Simulation summary

Task: estimate the r²SCAN+rVV10 result for the (11-20) ErHSe surface (P-6m2).
Answer: surface energy 1.38 J/m²

Q: What does r²SCAN+rVV10 give for MgHg₃S₄ (P-43m)?
A: The hole mass (harmonic mean over directions) is 0.261 m_e.

Task: estimate the HSE06 hybrid DFT result for phosphorus substituting for hafnium in amorphous Hf₀.₁₆₆₇Si₀.₁₆₆₇O₀.₆₆₆₇ (mean across sites) (remark: this method missed its lab check; a learned potential made the glass; often inside a band).
Answer: vertical level above valence band (charge 0 to +1) 0.18 eV and vertical level below conduction band (charge 0 to +1) 5.76 eV

Q: What does r2SCAN meta-GGA give for HfPdAu (C2/m)?
A: The wavelength (dip in reflectance) is 680 nm and the reflectance (dip in reflectance) is 35 %.

Q: What does r2SCAN meta-GGA give for HoNi4B (P6/mmm)?
A: The plasma energy (a) is 2.9 eV and the plasma energy (c) is 4.9 eV.

Q: What does r²SCANh give for GaSi₃C₃N (Pm)?
A: The calculated least direct gap is 4.26 eV, the density is 4.05 g/cm³ and the energy above competing phases is 39 meV/atom.

Q: What does PBEsol + SOC give for Mg₄RhPtSi₂ (P-6m2)?
A: The resistivity at 300 K is 8.0 μΩ cm.

Q: What does r2SCAN meta-GGA give for Ge(SeO3)2 (P21/c)?
A: The highest vibration at Γ, without the longitudinal shift is 848 cm⁻¹, the share of the strongest infrared line between 770 and 1250 cm⁻¹ in the strength of all is 0.00 %, the strength of the strongest infrared line between 770 and 1250 cm⁻¹ is 27 km/mol per formula unit, the strength per volume of all the infrared lines between 770 and 1250 cm⁻¹ is 0.221 km/mol per Å³ and the strongest infrared line between 770 and 1250 cm⁻¹ is 835 cm⁻¹.

Task: estimate the r2SCAN meta-GGA result for Ca₅Au₄ (P2₁/c).
Answer: unscreened plasma energy of free electrons 2.88 eV, least unscreened plasma energy over polarisations 2.60 eV, plasmonic quality −ε1/ε2 at 633 nm 1.1, sunlight absorbed by an opaque piece 32 %, daylight through a 10 nm film 46 % and mean interband ε2 from 800 to 2500 nm 38

Q: What does r²SCAN+rVV10 with HSE06 band edges give for an As₂S₃(010)/Cu₂ZnSiTe₄(110) junction?
A: The valence offset (film less substrate) is -1.63 eV and the conduction offset (film less substrate) is 0.20 eV.

Q: What does r²SCAN + SOC give for AgIrS₂ (R-3m)?
A: The valence spin splitting is 0.00 meV, the valence spin splitting coefficient α is 0.00 eV Å, the conduction spin splitting is 0.00 meV and the conduction spin splitting coefficient α is 0.00 eV Å.

Q: What does r²SCAN+U give for Na₂SrCoO₄ (I-4)?
A: The mean electron mass is 29.00 electron masses.

Q: What does r2SCAN meta-GGA give for the (110) surface of YCr4Al8 (I4/mmm) (ending in half a plane of Cr over 2 Al)?
A: The moment within spheres of topmost atoms (Cr) is 3.41 μB.

Q: What does r²SCAN+rVV10 with HSE06 band edges give for a Cu₂ZnGeSe₄(001)/AlInN₂(100) [wurtzite (11-20)] junction?
A: The valence offset (film less substrate) is 0.453 eV and the conduction offset (film less substrate) is -1.27 eV.

Q: What does r²SCAN+rVV10 give for monolayer MoS₂/W(110) (remark: the sheet didn't stay whole)?
A: The unrelaxed work of separation is 1.924 J/m², the spacing is 2.216 Å, the work function of the contact is 4.898 eV and the change of vacuum level on adding the sheet is 0.047 eV.

Q: What does r²SCAN+U give for NiTi2O2(PO4)2 (P21/c) (at 300 K)?
A: The cubic forces at classical thermal displacements percent of harmonic is 13, the four phonon percent of heat carrying phonons scattering is 9 and the tunnelling percent of conductivity is 9.